Computed values

A (1 0 0)-oriented surface of Be5Se2Te3 (I-4m2) (outermost layer Be5Se2Te3, subsurface Be5Se2Te3) was studied in r2SCAN, where its calculated surface electronic gap equals 2.06 eV. Within r2SCAN, a (1 1 0)-oriented surface of calcium gallium arsenide Ca3Ga2As4 (Pnnm) (outermost layer As, subsurface Ga, Ca and As) is found to have a calculated surface electronic gap of 0.39 eV. Within r²SCAN+rVV10, a (10-12)-oriented surface of zinc telluride ZnTe (P6_422) (outermost layer ZnTe, subsurface ZnTe and ZnTe) is found to have a calculated surface electronic gap of 1.06 eV. A (0 1 0)-oriented surface of AlCCl4CuO (P-1) (outermost layer a half layer of Cl, subsurface O) was studied in r²SCAN+rVV10, where its calculated surface electronic gap equals 4.02 eV.